The (F(i)–Zr(Si)) defect complex in quartz (SiO2) (P3_221) was studied in PBE0 (remark: Zr_Si–F_i can rearrange into a lower defect; F_i can rearrange into a lower defect), where its binding energy of the complex for (Zr(Si)–F(i))^× from Zr(Si)^× + F(i)^× (isolated defects minus complex) equals 0.82 eV and its binding energy of the complex for (Zr(Si)–F(i))′ from Zr(Si)^× + F(i)′ (isolated defects minus complex) equals 0.93 eV.
The (V(N)–Ge(Al)) defect complex in AlN was studied in HSE06 (remark: Ge_Al–v_N(-4) may not be converged), where its binding energy of the complex for n-type limit, E_F = E_c (isolated defects minus complex) equals 3.46 eV.
Within HSE06, C on O's site next to interstitial Li in beta-Ga2O3 (C2/m) (remark: C_O–Li_i(+5) may not be converged; the host may rearrange around C_O–Li_i(+5)) is found to have a binding energy of the complex for (C(O)–Li(i))^••••• from C(O)^•••• + Li(i)^• (isolated defects minus complex) of -1.59 eV.
The (O(i)–Si(C)) defect complex in 4H-SiC (P6_3mc) was studied in HSE06 (remark: the host may rearrange around Si_C–O_i(+4); Si_C–O_i(+4) may not be converged), where its binding energy of the complex for p-type limit, E_F = E_v (isolated defects minus complex) equals 3.22 eV.
Within HSE06, the (V(Y)–Hf(Y)) defect complex in cubic Y2O3 (remark: the host may rearrange around Hf_Y–v_Y(+2); the host may rearrange around v_Y(+1)) is found to have a binding energy of the complex for (Hf(Y)–V(Y))^•• from Hf(Y)^• + V(Y)^• (isolated defects minus complex) of 0.11 eV.
Al on Hf's site next to S on O's site in monoclinic HfO2 (P21/c) was studied in PBE0 (remark: Al_Hf–S_O(+7) has rearranged away from the named sites; the host may rearrange around Al_Hf–S_O(+7); Al_Hf–S_O(+7) may not be converged; the host may rearrange around Al_Hf(+1); the host may rearrange around S_O(+6); S_O(+6) may not be converged; a level of Al_Hf–S_O may be missing), where its binding energy of the complex for (Al(Hf)–S(O))^••••••• from Al(Hf)^• + S(O)^•••••• (isolated defects minus complex) equals 3.65 eV.
The (Ca(La)–Ca(La)) defect complex in rhombohedral LaAlO3 (R-3c) was studied in PBE0, where its binding energy of the complex for (Ca(La)–Ca(La))′′ from Ca(La)′ + Ca(La)′ (isolated defects minus complex) equals -0.16 eV.
The (H(i)–Sb(Sn)) defect complex in rutile SnO2 (P4_2/mnm) was studied in HSE06, where its binding energy of the complex for p-type limit, E_F = E_v (isolated defects minus complex) equals -0.36 eV, its binding energy of the complex for E_F = E_v + E_g/2 (isolated defects minus complex) equals -0.36 eV, its binding energy of the complex for n-type limit, E_F = E_c (isolated defects minus complex) equals -0.36 eV and its binding energy of the complex for neutral defects (isolated defects minus complex) equals -0.36 eV.
Within HSE06, the (V(O)–Na(Mg)) defect complex in MgO is found to have a binding energy of the complex for (Na(Mg)–V(O))^• from Na(Mg)′ + V(O)^•• (isolated defects minus complex) of 1.31 eV, a binding energy of the complex for (Na(Mg)–V(O))^× from Na(Mg)′ + V(O)^• (isolated defects minus complex) of 0.73 eV and a binding energy of the complex for (Na(Mg)–V(O))′ from Na(Mg)′ + V(O)^× (isolated defects minus complex) of 0.07 eV.
Within HSE06, Ge on C's site next to interstitial C in C (Fd-3m) (remark: Ge_C–C_i(-2) may not be converged) is found to have a binding energy of the complex for (Ge(C)–C(i))′′ from Ge(C)^× + C(i)′′ (isolated defects minus complex) of 2.63 eV.
The (Li(Ga)–B(Ga)) defect complex in GaN was studied in HSE06, where its binding energy of the complex for (B(Ga)–Li(Ga))^× from B(Ga)^× + Li(Ga)^× (isolated defects minus complex) equals 0.53 eV, its binding energy of the complex for (B(Ga)–Li(Ga))′ from B(Ga)^× + Li(Ga)′ (isolated defects minus complex) equals 0.41 eV and its binding energy of the complex for (B(Ga)–Li(Ga))′′ from B(Ga)^× + Li(Ga)′′ (isolated defects minus complex) equals 0.19 eV.
Within HSE06, the (Ga(Zr)–Ga(Zr)) defect complex in monoclinic ZrO2 is found to have a binding energy of the complex for (Ga(Zr)–Ga(Zr))^× from Ga(Zr)^× + Ga(Zr)^× (isolated defects minus complex) of 1.60 eV.
The (W(In)–C(O)) defect complex in bixbyite In2O3 (Ia-3) was studied in HSE06 (remark: a level of C_O–W_In may be missing), where its binding energy of the complex for n-type limit, E_F = E_c (isolated defects minus complex) equals 2.67 eV and its binding energy of the complex for neutral defects (isolated defects minus complex) equals 2.67 eV.
Within r2SCAN, the (F(O)–F(O)) defect complex in α-quartz GeO2 is found to have a binding energy of the complex for (F(O)–F(O))^•• from F(O)^• + F(O)^• (isolated defects minus complex) of -0.36 eV, a binding energy of the complex for (F(O)–F(O))^× from F(O)′ + F(O)^• (isolated defects minus complex) of 1.79 eV and a binding energy of the complex for (F(O)–F(O))′′ from F(O)′ + F(O)′ (isolated defects minus complex) of -0.38 eV.
The (V(Be)–V(Be)) defect complex in wurtzite BeO was studied in PBE0 (remark: v_Be–v_Be can rearrange into a lower defect), where its binding energy of the complex for (V(Be)–V(Be))^× from V(Be)^× + V(Be)^× (isolated defects minus complex) equals 0.78 eV, its binding energy of the complex for (V(Be)–V(Be))′ from V(Be)′ + V(Be)^× (isolated defects minus complex) equals 0.73 eV and its binding energy of the complex for (V(Be)–V(Be))′′ from V(Be)′ + V(Be)′ (isolated defects minus complex) equals 0.09 eV.
Within HSE06, the (Li(Zn)–Li(Zn)) defect complex in ZnSe is found to have a binding energy of the complex for (Li(Zn)–Li(Zn))^× from Li(Zn)′ + Li(Zn)′ + 2 h⁺ (isolated defects minus complex) of 0.60 eV and a binding energy of the complex for (Li(Zn)–Li(Zn))′′ from Li(Zn)′ + Li(Zn)′ (isolated defects minus complex) of -0.43 eV.
Within HSE06, the (Be(Ga)–B(Ga)) defect complex in GaAs is found to have a binding energy of the complex for (B(Ga)–Be(Ga))′ from B(Ga)^× + Be(Ga)′ (isolated defects minus complex) of -0.05 eV.
Within HSE06, the (Si(Hf)–Mg(Hf)) defect complex in HfZrO4 (Pc) (atomically ordered alloy) (remark: the host may rearrange around Mg_Hf–Si_Hf(+1); a lower state of Mg_Hf–Si_Hf(+1) may be missing; the host may rearrange around Mg_Hf(+1); a lower state of Mg_Hf(+1) may be missing) is found to have a binding energy of the complex for Fermi level at the host's own trapped hole's level (isolated defects minus complex) of 1.04 eV.
Cl on Te's site next to a vacancy of Te in zinc-blende CdTe (F-43m) was studied in HSE06 (remark: the host may rearrange around Cl_Te–v_Te(-1)), where its binding energy of the complex for n-type limit, E_F = E_c (isolated defects minus complex) equals 0.50 eV.
The (Ge(Al)–C(Al)) defect complex in alpha-Al2O3 was studied in HSE06, where its binding energy of the complex for (C(Al)–Ge(Al))^•• from C(Al)^• + Ge(Al)^• (isolated defects minus complex) equals 0.47 eV, its binding energy of the complex for (C(Al)–Ge(Al))^• from C(Al)^× + Ge(Al)^• (isolated defects minus complex) equals 0.81 eV and its binding energy of the complex for (C(Al)–Ge(Al))^× from C(Al)′ + Ge(Al)^• (isolated defects minus complex) equals 1.09 eV.
Within r2SCAN, the (C(S)–C(S)) defect complex in 2H-WS2 (P6_3/mmc) is found to have a binding energy of the complex for (C(S)–C(S))^× from C(S)^× + C(S)^× (isolated defects minus complex) of 0.64 eV, a binding energy of the complex for (C(S)–C(S))′ from C(S)′ + C(S)^× (isolated defects minus complex) of 0.73 eV and a binding energy of the complex for (C(S)–C(S))′′ from C(S)′ + C(S)′ (isolated defects minus complex) of 0.34 eV.
Within r2SCAN, the (H(i)–La(Ca)) defect complex in fluorite CaF2 (remark: the host may rearrange around La_Ca–H_i(-1)) is found to have a binding energy of the complex for (La(Ca)–H(i))′ from La(Ca)^× + H(i)′ (isolated defects minus complex) of 0.72 eV.
Within HSE06, the (Sb(Ge)–B(Ge)) defect complex in Ge is found to have a binding energy of the complex for (B(Ge)–Sb(Ge))^× from B(Ge)′ + Sb(Ge)^• (isolated defects minus complex) of 0.40 eV.
Within HSE06, the (N(O)–Ge(La)) defect complex in A-type La2O3 (remark: Ge_La–N_O(+8) may not be converged; the host may rearrange around N_O(+7); N_O(+7) may not be converged) is found to have a binding energy of the complex for (Ge(La)–N(O))^•••••••• from Ge(La)^• + N(O)^••••••• (isolated defects minus complex) of 0.44 eV.
Within HSE06, the (Si(Zn)–Ag(Zn)) defect complex in ZnO is found to have a binding energy of the complex for (Ag(Zn)–Si(Zn))^•• from Ag(Zn)^× + Si(Zn)^•• (isolated defects minus complex) of 0.40 eV and a binding energy of the complex for (Ag(Zn)–Si(Zn))^• from Ag(Zn)′ + Si(Zn)^•• (isolated defects minus complex) of 1.15 eV.